First-principles data

Q: What does r2SCAN give for K2EuIO6 (space group Fm-3m)?
A: The net magnetic moment is 6.0 μB/formula unit.

Task: estimate the r²SCAN+D4 result for the scandium iridium telluride ScIr₃Te₂ (space group #164).
Answer: net magnetic moment 0.00 μB/formula unit

Q: What does r²SCAN+rVV10 give for V₄SbTe₃ (space group #194)?
A: The net magnetic moment is 0.00 μB/formula unit.

Task: estimate the r2SCAN result for the manganese niobium oxide MnNbO₄ (space group #14).
Answer: net magnetic moment 0.00 μB/formula unit

Q: What does HSE06 give for Sr₂AlTaO₆ (strontium aluminum tantalate) (space group #166)?
A: The net magnetic moment is 0.00 μB/formula unit.

Task: estimate the r2SCAN result for the cesium thallium gallium telluride Cs₂TlGaTe₄ (space group #121).
Answer: net magnetic moment 0.00 μB/formula unit

Q: What does r2SCAN give for the potassium fluoride KF₃ (space group #166)?
A: The net magnetic moment is 0.00 μB/formula unit.

Q: What does HSE06 give for RuFeIr₄ intermetallic (space group #47)?
A: The net magnetic moment is 2.77 μB/formula unit.

Task: estimate the PBE result for the lanthanum iron aluminum boride La₂Fe₂AlB₂ (space group #15).
Answer: net magnetic moment 0.00 μB/formula unit

Task: estimate the SOGGA11 result for Pd9Ni2Se (space group P4/mmm) (remark: doubtful; another spin order may be lower).
Answer: net magnetic moment 2.96 μB/formula unit

Task: estimate the r2SCAN result for perovskite CdVO3 (space group Pnma) (remark: the magnetic order is undecided).
Answer: net magnetic moment 1.0 μB/formula unit

Task: estimate the r2SCAN result for the cesium tantalum sulfide Cs₃TaS₄ (space group #36).
Answer: net magnetic moment 0.00 μB/formula unit

Q: What does LDA give for Ti₂NbCo₆Ga₃ intermetallic (space group #71) (remark: another spin order may be lower)?
A: The net magnetic moment is 3.38 μB/formula unit.

Task: estimate the r2SCAN result for MnO(SO4)·H2O (space group C2).
Answer: net magnetic moment 0.00 μB/formula unit

Task: estimate the r2SCAN result for Na₃Ni₂S₂O₈F₃ (space group #42).
Answer: net magnetic moment 0.00 μB/formula unit

Q: What does r2SCAN give for hexagonal rhenium diboride?
A: The net magnetic moment is 0.00 μB/formula unit.

Q: What does r2SCAN give for HfFeRhIn intermetallic (space group #216)?
A: The net magnetic moment is 0.00 μB/formula unit.

Task: estimate the r²SCAN+rVV10 result for VF₅ (vanadium pentafluoride) (space group #1).
Answer: net magnetic moment 0.00 μB/formula unit

Q: What does LDA give for FePSe4 (space group C2/m) (remark: another spin order may be lower)?
A: The net magnetic moment is 0.95 μB/formula unit.

Q: What does rSCAN give for the hafnium zirconium chromium nitride Hf₂ZrCr₂N₅ (space group #139) (remark: another spin order may be lower)?
A: The net magnetic moment is 5.93 μB/formula unit.

Task: estimate the r2SCAN result for the lithium lanthanum nickel oxide LiLa₂NiO₅ (space group #63) (remark: the magnetic order is undecided).
Answer: net magnetic moment 1.00 μB/formula unit

Q: What does r²SCAN+U give for Mn₇SiO₁₂ (space group #142)?
A: The net magnetic moment is 29.0 μB/formula unit.

Q: What does r2SCAN give for CuCl (space group P42/ncm)?
A: The net magnetic moment is 0.00 μB/formula unit.

Q: What does rev-vdW-DF2 give for the thallium calcium selenide Tl₂CaSe₂ (space group #164)?
A: The net magnetic moment is 0.00 μB/formula unit.

Task: estimate the r2SCAN result for the copper nickel oxide Cu₂NiO₃ (space group #59).
Answer: net magnetic moment 0.00 μB/formula unit

Task: estimate the r2SCAN result for the lithium iron aluminum oxide LiFe₂Al₃O₈ (space group #160).
Answer: net magnetic moment 0.00 μB/formula unit

Q: What does r2SCAN give for the barium yttrium gold telluride BaYAuTe₃ (space group #63)?
A: The net magnetic moment is 0.00 μB/formula unit.

Q: What does r2SCAN give for AlSbO₄ (aluminum antimonate) (space group #13)?
A: The net magnetic moment is 0.00 μB/formula unit.

Q: What does r²SCAN+U give for the chromium iridium oxide CrIrO₄ (space group #109)?
A: The net magnetic moment is 0.00 μB/formula unit.

Q: What does r²SCAN+rVV10 give for the rubidium strontium tin antimonide RbSr₁₀SnSb₉ (space group #45)?
A: The net magnetic moment is 0.00 μB/formula unit.

Task: estimate the r2SCAN result for GaHfTe (space group P4/nmm).
Answer: net magnetic moment 0.00 μB/formula unit

Task: estimate the r2SCAN result for the lithium palladium gallium fluoride LiPdGaF₆ (space group #163).
Answer: net magnetic moment 0.00 μB/formula unit